Simulation summary

Compound & Symmetry & Functional & Remark & Bulk modulus K [GPa] & experiment \\
\hline
Ag2 Mg4 Pt1 & R$\bar{3}$m & r2SCAN & - & 68 & - \\
MnSO$_3$·3H$_2$O & P2$_1$/c & r2SCAN+U+rVV10 & - & 49 & - \\
YZn2Al2 & I4/mmm & SevenNet-0 (machine-learned potential) & - & 81 & - \\
Be1 O3 Sr2 & Cmce & r2SCAN+rVV10 & - & 111 & - \\
Pd6GaAs & P4/mmm & r2SCAN & - & 174 & - \\
In1 P1 & - & r2SCAN+rVV10 & - & 71 & bulk modulus = 72.3 GPa (zincblende) \\
Ba1 Se4 Si1 Sr1 & P2$_1$/m & r2SCAN+rVV10 & - & 35 & - \\
Cd1 Pb3 Zr5 & P6$_3$/mcm & r2SCAN & - & 105 & - \\
Rb2SiAs2 & Ibam & r2SCAN+rVV10 & - & 24 & - \\
B2 Be3 Si1 & Ia$\bar{3}$ & r2SCAN & - & 165 & - \\
NaIrTe2 & P63/mmc & MACE-MPA-0+D3(BJ) (machine-learned potential) & - & 45 & - \\
CaMgAgIn & F-43m & r2SCAN & - & 48 & - \\
Mg1 Ni1 Tb1 & Cmcm & r2SCAN & - & 60 & - \\
cubic perovskite PbTiO$_3$ & - & r2SCAN+rVV10 & - & 198 & PbTiO3 (tetragonal perovskite, P4mm): bulk modulus = 88 GPa (single crystal, Brillouin light scattering) \\
MgCu2GeTe4 & I-42m & vdW-DF-cx & - & 50 & - \\
LiCaMgSiN3 & C2/m & r2SCAN & - & 110 & - \\
Ir1 Mg2 Sr1 Zn1 & P4/mmm & r2SCAN & - & 60 & - \\
Cr1 Nd1 O3 & Pnma & r2SCAN+U & - & 193 & - \\
ZrNbTe4 & C2/m & r2SCAN+rVV10 & - & 31 & - \\
Cu4 S2 Se1 Te1 & I$\bar{4}$ & r2SCAN & - & 80 & - \\
Al5 Co1 Ta2 & Cmmm & PET-OMat-S (machine-learned potential) & not the ground state & 130 & - \\
La2 O2 Te1 & I4/mmm & r2SCAN & - & 72 & - \\
C2 Mg1 O4 & P2$_1$/c & r2SCAN & - & 60 & - \\
A15 Cr$_3$Ge & - & PBEsol & - & 253 & - \\